r2SCAN run on barium titanium oxide (BaTiO) (No. 129) (remark: the magnetic order is undecided) finished: magnetization M = 0.55 μB per atom
PBEsol run on Ce2S2Cl5 (No. 65) finished: magnetization M = 0.10 μB per atom